Computed values

With DFT-r2SCAN, we obtain for wurtzite BAs(10-11) (B-terminated, with As beneath) an average surface energy of the two slab faces of 1.95 J m⁻² and a tensile surface stress averaged over both faces and all in-plane directions of 0.8 N/m.
With DFT-r2SCAN, we obtain for the (100) surface of CaPd4Ag in F-43m (ending in 2 Pd over Ca and, on the other side, ending in Ag over 2 Pd) an average surface energy of the two slab faces of 1.36 J m⁻² and a tensile surface stress averaged over both faces and all in-plane directions of 1.1 N/m.
Calculations on the (111) surface of Cu2CdSiSeS3 in Cm (ending in S over Si and, on the other side, ending in Cu over S) with DFT-r2SCAN yield an average surface energy of the two slab faces of 0.50 J m⁻² and a tensile surface stress averaged over both faces and all in-plane directions of 0.2 N/m.
With DFT-r2SCAN, we obtain for intermetallic Cu7Ag(111) in No. 225 (terminated by 4 Cu, with Cu3Ag beneath and, on the other side, Cu3Ag-terminated, with 4 Cu beneath) an average surface energy of the two slab faces of 1.39 J m⁻² and a tensile surface stress averaged over both faces and all in-plane directions of 1.6 N/m.
Calculations on a (10-11)-oriented surface of Ce3TiSb5 (cerium titanium antimonide) in No. 193 (TiSb2-terminated, with Ce beneath and, on the other side, Ce-terminated, with Sb beneath) with r2SCAN+rVV10 yield an average surface energy of the two slab faces of 1.05 J m⁻² and a tensile surface stress averaged over both faces and all in-plane directions of 1.2 N/m.
Calculations on the (001) surface of Y5Al in P4/mmm (ending in Y over Y and Y and, on the other side, ending in Y over Al) with DFT-r2SCAN yield an average surface energy of the two slab faces of 0.94 J m⁻² and a tensile surface stress averaged over both faces and all in-plane directions of 1.1 N/m.
With DFT-r2SCAN, we obtain for a (001)-oriented surface of ZrS (zirconium sulfide) in No. 109 (S-terminated, with Zr beneath and, on the other side, Zr-terminated, with S beneath) an average surface energy of the two slab faces of 1.57 J m⁻² and a tensile surface stress averaged over both faces and all in-plane directions of 1.8 N/m.
With DFT-r2SCAN, we obtain for the (0001) surface of Ni3Cu in P-6m2 (ending in Ni over Ni and Ni and, on the other side, ending in Cu over Ni) an average surface energy of the two slab faces of 1.83 J m⁻² and a tensile surface stress averaged over both faces and all in-plane directions of 2.1 N/m.